Simulation summary

Cl6NaRb2Tm (space group #225) was studied in r2SCAN+rVV10, where its CB1–CB2 separation equals 0.01 eV, its effective mass of holes equals 2.2 m₀, its hole DOS effective mass equals 8.5 m₀ and its effective valence band density of states (300 K) equals 6.2e+20 cm⁻³.